Computed values

Crystal; Space group; Method; Result
C4H6CdO6; P-1; r²SCAN+rVV10; "elastic constant (C11) 33.8 GPa; elastic constant (C12) 20.9 GPa; elastic constant (C13) 27.0 GPa; elastic constant (C22) 96.9 GPa; elastic constant (C23) 46.8 GPa; elastic constant (C33) 90.6 GPa"
Am2CrGa6; Fm-3m; r2SCAN; "absorption of a small sphere in water (400 to 700 nm) 14 μm²/μm³; absorption of a small sphere in water (700 to 1350 nm) 4.3 μm²/μm³"
intermetallic ZnY2Pd3; P4/mmm; r²SCAN+SOC; volume 19.0 Å³/atom
ordered AlP0.75As0.25; R3m; r2SCAN; "lowest optical phonon at the zone centre (negative if imaginary) 74.92 cm⁻¹; mean lattice thermal conductivity at 300 K 58.52 W/(m K); lattice thermal conductivity across the c axis at 300 K 70.52 W/(m K); mean lattice thermal conductivity at 300 K with a single isotope of each element 58.52 W/(m K)"